Simulation summary

Compound & Symmetry & Case & Method & Remark & Result & experiment \\
\hline
Be2SnGeAs4 & I-4 & O at the As position (OAs) & r2SCAN with HSE06 band edges & - & emission width at 300 K (electron capture at charge 0) 0.41 eV & - \\
C16H20Cl2CuN4O10 & P-1 & - & r2SCAN+rVV10 & - & electron density of states mass 11 m_e; effective density of conduction states at 300 K 8.8e+20 per cm³; distance to the next conduction band of its spin 1.70 eV; distance to the conduction bottom of the other spin 1.69 eV; hole mass 40 m_e; hole density of states mass 8.2 m_e & - \\
TiPd4Au3 & C2/m & In at the Au position (InAu) (next to 4 Au and 8 Pd), 1 out of 12 & HSE06 hybrid DFT & doubtful: it includes the strain energy of another functional's geometry & substitution energy -1.50 eV & - \\
Cs2RbMo3F12 & R-3m & - & r2SCAN+U & - & energy above hull 8 meV/atom; density 4.22 g/cm³ & - \\
CaAu2Ga2 & I4/mmm & - & r2SCAN meta-GGA & - & states at Fermi level with spin-orbit coupling 0.41 per eV per atom & - \\
In6Ga & Pbcm & - & r2SCAN, from the optical spectrum & - & plasma energy of the free electrons 5.77 eV & - \\
Ni2Ru2Ir5 & P-1 & - & r2SCAN meta-GGA & - & electrons per atom (filled shells, Ni 3d) 8.8; band centre from the Fermi level (filled shells, Ni 3d) -2.09 eV; electrons per atom (filled shells, Ru 4d) 7.2; band centre from the Fermi level (filled shells, Ru 4d) -3.32 eV; electrons per atom (filled shells, Ir 5d) 7.8; band centre from the Fermi level (filled shells, Ir 5d) -3.96 eV & - \\
MnPd6Al & P4/mmm & - & r2SCAN meta-GGA & - & states at the Fermi level 0.80 per eV per atom & - \\
yavapaiite-type BaGeP2O8 & - & - & HSE06 hybrid DFT & - & calculated band gap 6.55 eV & - \\
CsRbNbCl4Br2 & I-4m2 & uniaxial strain ε = -1.5% along [001] & GGA-PBEsol & - & density of states within about 0.2 eV of the Fermi level 1.104 states/eV per atom; energy relative to the unstrained cell 0.324 meV/atom; uniaxial stress, positive in tension -0.193 GPa & - \\
WOF3 & C2/m & - & r2SCAN+U+rVV10 & - & energy above hull 0.0 meV/atom; density 6.90 g/cm³ & - \\
film of P6_3/mmc La(0001) on P6_3/mmc WS2(0001) & - & - & r2SCAN+rVV10 & this method failed a lab check: work of separation & work of separation 1.20 J/m² & - \\
Cu2BeSiS4 & I-42m & Si-on-Be antisite (SiBe), at the chemical potential limit most favorable to the defect & r2SCAN with HSE06 band edges & further charges may be stable & formation energy with Fermi level at valence band top (charge -4) 12.95 eV & - \\
FeCoGa & P-3m1 & - & r2SCAN meta-GGA & - & largest atomic moment 2.96 μB; magnetisation 1.27 T; size of the spin polarisation at Fermi level 21 %; lead of parallel spins over the best other order 51 meV per magnetic atom & - \\
C11H7Co2N3O7 & P-1 & - & HSE06 hybrid DFT & - & calculated band gap 3.77 eV & - \\
CaMg3GeN4 & I4_1/a & - & r2SCAN meta-GGA & - & electrons per atom (filled shells, Ge 4s) 1.0; band centre from the valence band top (filled shells, Ge 4s) -10.39 eV; electrons per atom (filled shells, Ge 4p) 1.2; band centre from the valence band top (filled shells, Ge 4p) -3.51 eV; electrons per atom (filled shells, N 2p) 4.8; band centre from the valence band top (filled shells, N 2p) -1.74 eV & - \\
LiPuO2(AsO4) & P-1 & - & r2SCAN meta-GGA & - & bulk over shear modulus 2.38; longitudinal sound speed 3.92 km/s; transverse sound speed 2.04 km/s; mean sound speed 2.28 km/s; Debye temperature 280 K; minimum lattice thermal conductivity 0.76 W/(m K) & - \\
nowackiite (Cu6Zn3As4S12) & - & As vacancy defect (VAs), on the 9b lattice site at 0.16, 0.12, 1.0 & HSE06 hybrid DFT & further charges may be stable & transition level below conduction band (+1/-1) 1.05 eV; transition level above valence band (-2/-3) 1.60 eV; transition level below conduction band (-2/-3) 0.03 eV & - \\
YTa2Si2 & I4/mmm & - & r2SCAN meta-GGA & - & volume 18.7 Å³ per atom & - \\
LaIrAs2 & R-3m & (11-20) facet, 4.1 Å thick film & HSE06 hybrid DFT & - & work function 3.80 eV & - \\
InGa4AlSb6 & P3m1 & uniaxial strain ε = -3% along [11-20] & HSE06 hybrid DFT & - & calculated smallest direct gap 0.387 eV; energy relative to the unstrained cell 7.483 meV/atom; uniaxial stress, positive in tension -2.713 GPa & - \\
SrCa3Si2 & Pmc21 & - & r2SCAN meta-GGA & - & highest polar longitudinal frequency 294 cm-1 & - \\
BaSrS2 & P4/nmm & 300 K & r2SCAN+rVV10 & - & lattice thermal conductivity within one 100 nm grain (a) 3.5 W/(m K); lattice thermal conductivity within one 100 nm grain (b) 3.5 W/(m K); lattice thermal conductivity within one 100 nm grain (c) 2.2 W/(m K) & - \\
PdSi3P4 & I-42m & - & r2SCAN meta-GGA & signs depend on the cell's orientation & ions' part of the Pockels coefficient (r41) 0.19 pm/V; ions' part of the Pockels coefficient (r63) -0.42 pm/V & - \\
α-WCl6 & - & under an applied pressure of 4.5 GPa & HSE06+D3 & - & lattice constant a 5.761 Å; lattice constant c 15.89 Å; density 4.326 g/cm³; mean distance to the nearest neighbour 2.264 Å; shortest distance from Cl to its first shell of neighbours 2.264 Å; longest distance from Cl to its first shell of neighbours 2.264 Å & WCl6 (R-3) at ambient pressure: density = 3.52 g/cm³ (288 to 298 K); WCl6 (α, R-3) at ambient pressure: a = 6.09, c = 16.68 Å \\
Ca2Pt4Ge3As & P-4m2 & - & r2SCAN meta-GGA & - & interband ε2 (0.5 eV) 60; interband ε2 (0.75 eV) 47; interband ε2 (1 eV) 36; interband ε2 (1.25 eV) 32; interband ε2 (1.5 eV) 20; interband ε2 (2 eV) 12 & - \\
Ba2AgInO4 & P4/mmm & - & GW (G₀W₀@r2SCAN) & - & calculated least direct gap 3.51 eV; quasiparticle weight at valence top 0.77; quasiparticle weight at conduction bottom 0.81; calculated band gap with spin-orbit coupling 3.03 eV; calculated least direct gap with spin-orbit coupling 3.46 eV & - \\
Zr2Se3 & P-31c & - & r2SCAN meta-GGA & - & colour CIELAB (L*) 56; colour CIELAB (a*) 2; colour CIELAB (b*) -8; colour CIELAB (C*) 8 & - \\
CaSnCl4 & C2/m & - & r2SCAN+rVV10 & - & hole density of states mass 2.6 m_e; effective density of valence states at 300 K 1e+20 per cm³; distance to the next valence band 1.53 eV & - \\
MgMnB2O5 & P-1 & 600 K & r2SCAN+U & - & lattice thermal conductivity within one 100 nm grain (a) 2.9 W/(m K); lattice thermal conductivity within one 100 nm grain (b) 2.5 W/(m K); lattice thermal conductivity within one 100 nm grain (c) 2.2 W/(m K) & - \\
C22H18N4O2 & P-1 & - & r2SCAN+rVV10 & - & field gradient Vzz (O) 14.8 ×10²¹ V/m²; field gradient's asymmetry (O) 0.69; quadrupole coupling size (O) 9.14 MHz; highest NQR line (O) 2.55 MHz & - \\
Y4Sb3Te & Pmmm & - & r2SCAN meta-GGA & - & resistivity at 300 K (a) 20 μΩ cm; resistivity at 300 K (b) 20 μΩ cm; resistivity at 300 K (c) 21 μΩ cm & - \\